Computed values

crystal; method; result
D03 Fe3Al; DFT (r2SCAN); "volume of the unit cell (Z = 4) 193.7 Å³; volume per atom 12.11 Å³"
wolframite-type InNbO4; HSE06+D3; "volume of the unit cell (12 atoms) 141.4 Å³; volume per atom 11.78 Å³"